crystal & symmetry & functional & remark & result \\
\hline
tetragonal In$_{2}$SnS & I-42d, no. 122 & Boltzmann equation in r2SCAN & without scattering by electrons & ratio of largest to smallest principal lattice thermal conductivity at room temperature from the phonon Boltzmann equation at the r²SCAN level 1.07; worst-direction phonon thermal conductivity k$_{ph}$ at room temperature (Boltzmann transport, r2SCAN) 4.13 W/mK; mean κ$_{lat}$ at room temperature obtained by solving the phonon Boltzmann equation with r2SCAN force constants 4.33 W/mK \\
tetragonal Mg$_{3}$VS$_{4}$ & I4/mmm, no. 139 & r2SCAN+rVV10 & - & atomic volume 17 Å³/atom \\